Rh2 Ta1 Ti1 in P4/mmm; r²SCAN; real part ε1 of the complex permittivity for 633 nm light: 1.6; imaginary permittivity ε″ at 633 nm: 26
Ti2ZnGe3 in Amm2; r²SCAN; DOS(EF): 0.47 per eV per atom
ordered In0.5Ga0.25Al0.25P in P2221, Si(P); the study of a defect (r2SCAN+rVV10, against HSE06's band edges); mid-gap defect formation energy in the most favourable chemical-potential limit: 0.83 eV
ZrSe2 on GaSe; r2SCAN+rVV10; interlayer binding energy per unit area: 13.0 meV/Å^2; vertical distance between the layers: 3.47 Å; interlayer dipole step: 0.117 eV
La2 O6 Ti1 V1 in P21/c, T = 300 K; r2SCAN+U; median heat-carrier MFP: 67 nm; thermal-conductivity-weighted median phonon group velocity: 3.2 km s⁻¹; median relaxation time τ of the heat carriers: 21 ps
Gd1 La6 Se8 in Fm-3m, -1.2% isotropic strain within the (001) plane; GGA-PBEsol; total magnetic moment per atom: 0.45 μB/atom
Ga3 Mn2 in P4/m; r²SCAN; mass per unit volume: 7.35 g/cm³; energy above the convex hull of competing phases: 28 meV/atom; cohesive energy Ec: 3.17 eV per atom; density of states at the Fermi level: 0.30 per eV per atom
Cr2 N6 Th3 in I4/mmm; PBEsol+DMFT at 600 K; smaller of the magnetic-ion shares of the valence and conduction band edge states in DMFT, taken as 0 when no gap exists or a wide band sets it: 0.00 %